Calculated properties

When Rb3TeF [Pm-3m] is calculated with r2SCAN+rVV10, the unit cell volume is 163.6 Å³ and the number of formula units Z is 1. When Mg2IrH5 [P4/nmm] is calculated with r²SCAN, the unit cell volume (16 atoms) is 145.0 Å³. We ran r²SCAN on orthorhombic Zr11Ga5 [Amm2, orthorhombic] and found that its cell volume V is 662.4 Å³, its number of atoms in the cell is 32 and its volume per atom is 20.70 Å³. When HfZrTiS6 [Cm] is calculated with rVV10, the conventional cell volume (18 atoms) is 393.3 Å³. We ran HSE on cubic TaRu2In [Fm-3m, cubic] and found that its unit cell volume is 251.1 Å³ and its number of formula units Z is 4. When tetragonal Ti4TaCo3 [P4/mmm, tetragonal] is calculated with WC, the conventional cell volume (8 atoms) is 109.8 Å³ and the volume per atom is 13.73 Å³. We ran r2SCAN+U on triclinic Mn4NF5 [P-1, triclinic] and found that its volume of the unit cell (20 atoms) is 266.6 Å³. We ran r²SCAN on hexagonal SrCo3Ga2 [P6/mmm, hexagonal] and found that its unit cell volume is 97.26 Å³ and its number of formula units Z is 1. We ran GGA-PBEsol on rhombohedral Cu6SeS3Cl4 [R3, rhombohedral] and found that its unit cell volume (hexagonal axes) is 858.3 Å³ and its number of atoms in the cell is 42. We ran r²SCAN on orthorhombic TiNb3O8 [Immm, orthorhombic] and found that its volume of the unit cell is 274.9 Å³, its number of atoms in the cell is 24 and its volume per atom is 11.45 Å³. When CrB-type niobium monoboride is calculated with r2SCAN+D3, the volume of the conventional unit cell (8 atoms) is 90.16 Å³. When rhombohedral NaCeS2 [R-3m, rhombohedral] is calculated with HSE03, the cell volume (hexagonal axes, 12 atoms) is 300.4 Å³. When Ba2Sc2O5 [Pbam] is calculated with r²SCAN, the unit cell volume is 282.7 Å³ and the number of atoms in the cell is 18. We ran HSE on rhombohedral CrRhO3 [R3c, rhombohedral] and found that its cell volume V (hexagonal axes) is 300.9 Å³ and its number of formula units Z is 6. When tetragonal Nb2MoRu [P4/mmm, tetragonal] is calculated with GGA-PBEsol, the unit cell volume is 63.51 Å³, the number of atoms in the cell is 4 and the volume per atom is 15.88 Å³. We ran r²SCAN on rhombohedral In2Al2P3Sb [R3m, rhombohedral] and found that its conventional cell volume (hexagonal axes) is 605.1 Å³ and its number of formula units Z is 3. We ran r²SCAN on monoclinic CaFe2S4 [P21/c, monoclinic] and found that its volume of the unit cell is 316.4 Å³ and its number of formula units Z is 2. When trigonal LaAuZnSb2 [P3m1, trigonal] is calculated with r2SCAN0, the conventional cell volume (Z = 1) is 138.1 Å³. When monoclinic IrTeF7 [C2, monoclinic] is calculated with r2SCAN+rVV10, the unit cell volume (Z = 4) is 533.9 Å³. We ran GGA-PBE on tetragonal SnGe4S5 [I4/mmm, tetragonal] and found that its cell volume V is 429.5 Å³ and its number of formula units Z is 2. We ran r²SCAN on monoclinic Au2Ag7Ga2 [C2/m, monoclinic] and found that its volume of the conventional unit cell (22 atoms) is 383.3 Å³ and its volume per atom is 17.42 Å³. When GeHfO4 [P-6m2] is calculated with GGA-PBEsol, the unit cell volume is 302.8 Å³ and the number of formula units Z is 2. When hexagonal ZrCoPb [P-62m, hexagonal] is calculated with r²SCAN, the volume of the conventional unit cell is 166.2 Å³ and the number of formula units Z is 3. We ran HSEsol on tetragonal Mg5ZnSe [P4/mmm, tetragonal] and found that its volume of the conventional unit cell is 152.8 Å³, its number of atoms in the cell is 7 and its volume per atom is 21.83 Å³.